At the r2SCAN + spin-orbit coupling level, tetragonal Co$_{4}$LaBaP$_{4}$ (No. 123) shows an anisotropy constant K of -0.76 MJ/m³ and an E$_{MAE}$ of -0.20 meV per magnetic atom. According to r2SCAN + spin-orbit coupling, trigonal CrZnAgF$_{6}$ (No. 163) has an anisotropy constant K of 0.037 MJ/m³, an E$_{MAE}$ of 0.028 meV per magnetic atom and a spin-only saturation magnetization μ₀M_s of 0.28 T. At the r2SCAN + spin-orbit coupling level, rhombohedral RhPdCo$_{2}$Se$_{6}$ (No. 146) shows an anisotropy constant K of 0.45 MJ/m³, an E$_{MAE}$ of 0.25 meV per magnetic atom and a spin-only saturation magnetization μ₀M_s of 0.07 T. At the r2SCAN + spin-orbit coupling level, tetragonal AgPt$_{6}$Mn (No. 123) shows an anisotropy constant K of -1.79 MJ/m³ and an E$_{MAE}$ of -1.4 meV per magnetic atom. At the r2SCAN + spin-orbit coupling level, ZrFeB4 (Cmmm) shows an anisotropy constant K of 0.29 MJ/m³ and an E$_{MAE}$ of 0.096 meV per magnetic atom. At the r2SCAN + spin-orbit coupling level, Rb2MnSe2 (Ibam) shows an anisotropy constant K of 0.010 MJ/m³ and an E$_{MAE}$ of 0.010 meV per magnetic atom. According to r2SCAN + spin-orbit coupling, trigonal RhFe$_{2}$ (No. 164) has an anisotropy constant K of -0.15 MJ/m³, an E$_{MAE}$ of -0.018 meV per magnetic atom and a spin-only saturation magnetization μ₀M_s of 2.11 T. At the r2SCAN + spin-orbit coupling level, triclinic MnTlF$_{6}$ (No. 2) shows an anisotropy constant K of 1.11 MJ/m³ and an E$_{MAE}$ of 0.77 meV per magnetic atom. At the r2SCAN + spin-orbit coupling level, hexagonal Ti$_{5}$Sb$_{3}$ (No. 193) shows an anisotropy constant K of 0.14 MJ/m³, an E$_{MAE}$ of 0.043 meV per magnetic atom and a spin-only saturation magnetization μ₀M_s of 0.12 T. At the r2SCAN + spin-orbit coupling level, rhombohedral PdMnTe$_{2}$ (No. 160) shows an anisotropy constant K of 1.92 MJ/m³, an E$_{MAE}$ of 1.2 meV per magnetic atom, an anisotropy field of 11 T, a κ (magnetic hardness) of 3.67, a theoretical limit of the magnetic energy product (BH)_max of 36 kJ/m³ and a spin-only saturation magnetization μ₀M_s of 0.42 T. According to r2SCAN + spin-orbit coupling, tetragonal Ga$_{8}$FeY$_{2}$ (No. 123) has an anisotropy constant K of -0.21 MJ/m³ and an E$_{MAE}$ of -0.26 meV per magnetic atom. According to r2SCAN + spin-orbit coupling, Co3As (Cmcm) has an anisotropy constant K of 2.35 MJ/m³, an E$_{MAE}$ of 0.24 meV per magnetic atom, an anisotropy field of 5.2 T, a κ (magnetic hardness) of 1.52, a theoretical limit of the magnetic energy product (BH)_max of 254 kJ/m³ and a spin-only saturation magnetization μ₀M_s of 1.13 T.